Ca3Ag7Zn4 in C2/m
functional: r2SCAN meta-GGA
CIELAB lightness L*: 91
CIELAB a*: 0.00
CIELAB b* (+ yellow, − blue): 3
colour coordinate C* (CIELAB): 3